First-principles data

Calculations on ScFe$_2$Sr$_3$O$_9$ (space group #164) with HSE06 yield a computed E$_g$ (one spin channel) of 2.28 eV.
With r²SCAN, we obtain for a RuBiCaO$_6$(0001) slab (space group #163) (half a layer of Ca termination above 3 O) an energy of occupied surface states above the valence band maximum of 0.43 eV and a mean in-plane tensile surface stress of -2.5 N/m.
With r2SCAN+rVV10 with HSE06 band edges, we obtain for a vacant Ag site (Va$_{Ag}$) in AgLaSrSe$_2$S (space group #63) (in the growth environment that most promotes this defect) a defect formation energy at mid-gap of 0.34 eV.
Calculations on Sn$_3$WS$_3$Se$_5$ (space group #156) with rev-vdW-DF2 (remark: doubtful: it includes the strain energy of another functional's geometry) yield a formation enthalpy of -0.3 eV atom⁻¹.
Calculations on Ni$_{20}$Ti$_3$B$_6$C (space group #44) (ISPIN = 1) with r²SCAN yield a theoretical density of 7.89 g cm⁻³, an atomisation energy per atom of 5.34 eV atom⁻¹ and a total DOS at the Fermi energy of 0.604 per eV per atom.
Calculations on PdMg$_8$Si$_2$ (space group #12) with r²SCAN yield a mean atomic volume of 19 Å³/atom.
With r2SCAN with HSE06 band edges, we obtain for Cr substituting for Ti (Cr$_{Ti}$) in TiCaTeO$_6$ (space group #149) a FWHM at 300 K of the luminescence from hole capture by a centre of charge -1 of 0.66 eV.
With r2SCAN+rVV10, we obtain for Bi$_5$TiY$_3$ (space group #193) an ε$_2$ at 3 eV excluding the intraband (Drude) term of 16 and an ε$_2$ at 5 eV excluding the intraband (Drude) term of 8.7.
With r²SCAN, we obtain for Zr$_5$YN$_6$ (space group #12) a wavelength of the dip in R(λ) of 400 nm and a reflectivity at the dip wavelength of 5 %.
Calculations on Zn substituting for Mg in MgSc2CSn (space group P2/m) (1 in 6) with PBEsol yield an average DOS within approximately ±0.4 eV of the Fermi level of 0.213 states/eV per atom.
With r²SCAN, we obtain for Ga$_2$ZnBa$_2$N$_4$ (space group #14) a net spin moment of 0.0 μB per atom.
With r²SCAN, we obtain for Ta$_2$CeK$_3$O$_9$ (space group #164) a mean atomic volume of 14 Å³/atom.